Calculated properties

Q: What does r²SCAN give for Sr4N2Se [Cmcm] (at 300 K)?
A: The frequency at which the normalised accumulated lattice thermal conductivity reaches 50% is 58 cm-1 and the frequency at which the normalised accumulated lattice thermal conductivity reaches 90% is 220 cm-1.

Q: What does r2SCAN+rVV10 give for Al1 Cu1 Se4 Sn1 [No. 82] (absolute temperature 600 K)?
A: The frequency at which the normalised accumulated lattice thermal conductivity reaches 50% is 31 cm-1 and the frequency at which the normalised accumulated lattice thermal conductivity reaches 90% is 57 cm-1.

Q: What does r2SCAN+rVV10 give for Ag1 Bi1 K2 [No. 63] (absolute temperature 300 K)?
A: The frequency at which the normalised accumulated lattice thermal conductivity reaches 50% is 22 cm-1 and the frequency at which the normalised accumulated lattice thermal conductivity reaches 90% is 87 cm-1.

Task: estimate the r²SCAN result for Cu2Al2TeSe3 [C2] (at 600 K).
Answer: frequency at which the normalised accumulated lattice thermal conductivity reaches 50% 29 cm-1 and frequency at which the normalised accumulated lattice thermal conductivity reaches 90% 66 cm-1

Q: What does r2SCAN+U give for MgCo2SbO6 [R3] (at 600 K)?
A: The frequency at which the normalised accumulated lattice thermal conductivity reaches 50% is 76 cm-1 and the frequency at which the normalised accumulated lattice thermal conductivity reaches 90% is 163 cm-1.

Task: estimate the r2SCAN+U result for F1 Fe1 O3 Se1 [No. 14] (absolute temperature 600 K).
Answer: frequency at which the normalised accumulated lattice thermal conductivity reaches 50% 52 cm-1 and frequency at which the normalised accumulated lattice thermal conductivity reaches 90% 217 cm-1

Task: estimate the r²SCAN result for wurtzite beryllium oxide (absolute temperature 300 K).
Answer: frequency at which the normalised accumulated lattice thermal conductivity reaches 50% 366 cm-1 and frequency at which the normalised accumulated lattice thermal conductivity reaches 90% 549 cm-1

Q: What does r²SCAN give for magnesium boron nitride [No. 123] (absolute temperature 600 K)?
A: The frequency at which the normalised accumulated lattice thermal conductivity reaches 50% is 157 cm-1 and the frequency at which the normalised accumulated lattice thermal conductivity reaches 90% is 353 cm-1.